Computed values

[r2SCAN+rVV10] MnZrSe4 (C2/m, #12) (remark: metallic, and in good metals electrons carry most of the heat): bulk over shear modulus = 1.80, longitudinal sound speed = 3.23 km/s, transverse sound speed = 1.82 km/s, mean sound speed = 2.03 km/s, Debye temperature = 211 K, minimum lattice thermal conductivity = 0.47 W/(m K)
[r2SCAN meta-GGA] SnGe2O4 (P42/mbc, #135), T = 300 K: frequency below which heat is carried in 100 nm grains (50%) = 59 cm-1, frequency below which heat is carried in 100 nm grains (90%) = 199 cm-1
[r2SCAN+SOC] MgZnTeSe (R3m, #160), holes: Seebeck coefficient at 900 K (doping 1e+18 per cm³) = 582 μV/K, Seebeck coefficient at 900 K (doping 1e+19 per cm³) = 385 μV/K, Seebeck coefficient at 900 K (doping 1e+20 per cm³) = 197 μV/K, Seebeck coefficient at 900 K (doping 1e+21 per cm³) = 76 μV/K
[r2SCAN meta-GGA] Pr4B4O11F2 (C2/c, #15): elastic constant (C44) = 73.2 GPa, elastic constant (C55) = 63.8 GPa, elastic constant (C66) = 68.9 GPa, elastic constant (C15) = -14.4 GPa, elastic constant (C25) = -5.0 GPa, elastic constant (C35) = -5.0 GPa
[r2SCAN+U] Cu2FeAsO6 (P1), at 300 K: lattice thermal conductivity (a) = 6.6 W/(m K), lattice thermal conductivity (b) = 6.2 W/(m K), lattice thermal conductivity (c) = 6.7 W/(m K)
[r2SCAN meta-GGA] Bi6CrO12 (R-3, #148): energy above hull = 141 meV/atom, cohesive energy = 4.01 eV/atom, density = 8.92 g/cm³, formation energy with spin-orbit coupling = -1.168 eV/atom
[r2SCAN with HSE06 band edges] Pr2(HPO3)3·H2O (P21/c, #14), N atom occupying an O lattice site, site multiplicity 4, Wyckoff letter e, coordinates 0.34 0.12 0.8 (remark: 4f levels left out): transition level above valence band (+1/0) = 2.20 eV, transition level below conduction band (+1/0) = 5.23 eV, transition level above valence band (0/-1) = 3.32 eV, transition level below conduction band (0/-1) = 4.10 eV
[r2SCAN and r2SCAN+rVV10] MgCd4S5 (I-4, #82) (remark: signs depend on the cell's orientation): ions' part of the Pockels coefficient (r41) = -0.74 pm/V, ions' part of the Pockels coefficient (r63) = -0.70 pm/V, ions' part of the Pockels coefficient (r51) = -0.55 pm/V, ions' part of the Pockels coefficient (r13) = -0.53 pm/V
[r2SCAN+U] CaVSi2O6 (C2/c): mean spins with what they induce (V) = 3 μB
[r2SCAN meta-GGA] SrGeO2S (Cmcm, #63): shear modulus = 29.4 GPa, Young's modulus = 76.4 GPa, Poisson ratio = 0.30, density = 4.16 g/cm³, hydrostatic bulk modulus = 54.7 GPa, universal anisotropy index = 3.7
[r2SCAN meta-GGA] CsK5P2 (P3m1, #156): volume = 36.9 Å³ per atom
[HSE06 hybrid DFT] RbLiPtCl6 (P312, #149): calculated least direct gap = 3.51 eV, calculated band gap with spin-orbit coupling = 3.40 eV, calculated least direct gap with spin-orbit coupling = 3.40 eV
[r2SCAN meta-GGA] Ti2Ni2Sb (P4/mbm, #127), Sb-121 Moessbauer spectrometry: isomer shift against InSb (Sb) = 2.60 mm/s, quadrupole coupling (Sb) = -0.82 mm/s, field gradient Vzz (Sb) = 1.87 ×10²¹ V/m², field gradient's asymmetry (Sb) = 0.00
[r2SCAN meta-GGA] Si(110) covered by Sc5Si3, with interfacial Cl: interface energy = 0.08 J/m²
[r2SCAN meta-GGA] Cd4Be3Si3O12Te (P-43n, #218): electrons per atom (filled shells, Cd 4d) = 9.9, band centre from the valence band top (filled shells, Cd 4d) = -6.38 eV, electrons per atom (filled shells, Si 3p) = 0.9, band centre from the valence band top (filled shells, Si 3p) = -4.00 eV, electrons per atom (filled shells, O 2p) = 5.2, band centre from the valence band top (filled shells, O 2p) = -2.56 eV
[r2SCAN+rVV10] TmAgP2Se6 (P-31c): electron mass (in the ab plane) = 1.1 m_e, electron mass (along c) = 4.9 m_e
[HSE12] Fe10Si(100) surface (C2/m, #12), 14.9 Å thick layer: calculated band gap = 0.00 eV
[DFT (PBEsol)] TiTaNiAu (P4mm), (110) surface, 4.5 Å film: surface energy = 2.11 J/m²
[mTASK] CsAlC2S6 (R-3, #148): hole mass (harmonic mean over directions) = 1.827 m_e
[r2SCAN+rVV10] NaPbVO4 (P21/m, #11): volume = 15.3 Å³ per atom
[r2SCAN meta-GGA] V2CrRh (P4/mmm, #123): wavelength (dip in reflectance) = 550 nm, reflectance (dip in reflectance) = 57 %
[r2SCAN meta-GGA] YCuGe3 (P2/m): mean Bader charge (Y) = 1.68 e, mean Bader charge (Cu) = -0.31 e, mean Bader charge (Ge) = -0.46 e
[r2SCAN meta-GGA] Li2Ba2NpS5 (C2/m): electron mass (along b) = 3.9 m_e, electron mass (at 18° from the normal to the ab plane) = 18 m_e
[r2SCAN meta-GGA] Mo2CuAl5 (P4/mmm): absorption of a small sphere in water (400 to 700 nm) = 6.9 μm²/μm³, absorption of a small sphere in water (700 to 1350 nm) = 2.1 μm²/μm³